Computed values

Task: estimate the r2SCAN meta-GGA result for Li2SiAs2 (Fdd2).
Answer: magnetic moment 0.00 μB/formula unit

Q: What does r2SCAN meta-GGA give for Mo$_{3}$Co$_{2}$Si$_{3}$ (P6$_{3}$/mcm)?
A: The net magnetic moment is 1.88 μB/formula unit.

Q: What does r2SCAN meta-GGA give for CsCl-type LuPd (Pm-3m)?
A: The net moment is 0.00 μB/formula unit.

Q: What does DFT (PBEsol) give for U$_{2}$NiHgSn$_{2}$ (P-6m2) (remark: another spin order may be lower)?
A: The total magnetic moment is 4.90 μB/formula unit.

Task: estimate the r2SCAN meta-GGA result for CdInPS (R3m).
Answer: net magnetic moment 0.00 μB/formula unit

Q: What does r2SCAN meta-GGA give for β-BiFeO$_{3}$ (Pnma) (remark: not the ground state)?
A: The magnetic moment is 5.0 μB/formula unit.

Q: What does r2SCAN meta-GGA give for La2Fe5Co9Zn3 (R3m)?
A: The net magnetic moment is 26.54 μB/formula unit.

Task: estimate the r2SCAN meta-GGA result for ThOs$_{2}$P$_{2}$ (C2/c).
Answer: M$_{tot}$ per f.u. 0.00 μB

Q: What does r2SCAN meta-GGA give for K$_{3}$Pu(BO$_{3}$)$_{2}$ (C2/m)?
A: The net magnetic moment is 5.00 μB/formula unit.

Q: What does DFT (PBE) give for V$_{3}$Cr (Fm-3m)?
A: The net moment is 0.00 μB/formula unit.

Q: What does r2SCAN meta-GGA give for HoHg (Pm-3m) (remark: 4f moments left out)?
A: The magnetic moment per formula unit is 0.00 μB.

Task: estimate the r2SCAN meta-GGA result for MnPtCoPd (P4mm) (remark: not the ground state).
Answer: magnetic moment per formula unit 6.84 μB

Q: What does r²SCANh give for PbBe$_{15}$Se$_{8}$S$_{8}$ (Fmm2)?
A: The net moment is 0.00 μB/formula unit.

Task: estimate the r2SCAN meta-GGA result for Y$_{2}$Co$_{8}$GaAl (Cmmm) (remark: another spin order may be lower).
Answer: total moment μ$_{tot}$ 11.91 μB per formula unit

Q: What does r2SCAN meta-GGA give for BiAsCr$_{2}$O$_{6}$ (R3) (remark: other calculations of this phase find no net moment)?
A: The total magnetic moment is 6.0 μB per formula unit.

Task: estimate the DFT (PBE) result for Fe$_{2}$CoPd (P4/mmm) (remark: another spin order may be lower).
Answer: total moment μ$_{tot}$ 7.62 μB per formula unit

Task: estimate the HSE06 hybrid DFT result for DyNbO$_{4}$ (C2/c) (remark: 4f moments left out).
Answer: M$_{tot}$ per f.u. 0.00 μB

Q: What does r2SCAN meta-GGA give for PdAsS (Pca2$_{1}$)?
A: The net moment per formula unit is 0.00 μB.

Task: estimate the DFT (PBE) result for CsIn$_{3}$Te$_{5}$ (Cm).
Answer: magnetic moment 0.00 μB/formula unit

Q: What does r²SCAN+U give for NiTiSiO$_{5}$ (P2$_{1}$/c)?
A: The net magnetic moment is 0.00 μB/formula unit.

Q: What does DFT (PBEsol) give for WHfTiS$_{6}$ (P312) (remark: another spin order may be lower)?
A: The total magnetic moment is 1.06 μB per formula unit.

Q: What does HSE06 hybrid DFT give for BaAcMgFeO5 (P4mm)?
A: The total magnetic moment is 0.00 μB per formula unit.

Task: estimate the r2SCAN meta-GGA result for La5Sb3 (P63/mcm) (remark: the magnetic order is undecided).
Answer: total magnetic moment 1.73 μB per formula unit

Task: estimate the r2SCAN meta-GGA result for Co$_{2}$NiAl$_{2}$ (I4/mmm).
Answer: magnetic moment 3.16 μB/formula unit